When CdZnGe2O6 (C2/c) is calculated with r2SCAN, the r2SCAN-calculated ε_inf is 3.77. We ran vdW-DF-cx on an ultrathin sheet of rhombohedral MnBi2Te4 (R-3m, no. 166) (thickness 1 layer) and found that its cleavage energy Ecl is 0.35 J m-2. When monoclinic WMo7N12 (C2, no. 5) is calculated with r2SCAN, the ΔEf is -0.49 eV/atom. When delafossite AgRhO2 (R-3m, no. 166) is calculated with r²SCAN+rVV10, the ΔEf is -0.74 eV/atom. We ran r²SCAN+rVV10 on rhombohedral K3SeBr (R3c, no. 161) and found that its ρ is 2.22 g/cm³ and its cohesive energy per atom is 2.87 eV/atom. We ran r2SCAN on monoclinic Ta4Ni4GeSi3 (Pm, no. 6) and found that its fully quasi-harmonic mean linear thermal expansivity at room temperature computed with r2SCAN is 7.7 ppm/°C, its fraction of the positive contribution to thermal expansion canceled by modes with negative Grüneisen parameters at room temperature (r2SCAN) is 0.0 % and its absolute difference between the r2SCAN mean linear thermal expansion coefficient from 300 to 1000 K and 8 × 10⁻⁶/K is 0.1 ppm/°C. We ran r2SCAN on rhombohedral YRe2 (R-3m, no. 166) and found that its magnetic moment per atom is 0.00 Bohr magnetons per atom. We ran HSE06 on tetragonal Cu2MoSe4 (I-42m, no. 121) and found that its calculated Eg is 1.51 eV. When triclinic LiH2PO4·H2O (P1, no. 1) is calculated with r²SCAN+D4, the ρ is 2.09 g/cm³ and the E_hull (compound itself excluded from the hull) is 31 meV per atom. We ran r2SCAN on PaPd2Sn (Fm-3m) and found that its ρ is 11.69 g/cm³, its E_hull (compound itself excluded from the hull) is 33 meV per atom, its cohesive energy per atom is 5.08 eV/atom and its Fermi-level density of states is 0.47 per eV per atom. We ran r2SCAN on orthorhombic CsPbSb (Imm2, no. 44) and found that its volume per atom is 43.3 Å³/atom. When tetragonal LiIrH8 (P42/n, no. 86) is calculated with r2SCAN, the ρ is 3.93 g/cm³, the E_hull (compound itself excluded from the hull) is 76 meV per atom and the cohesive energy per atom is 2.84 eV/atom.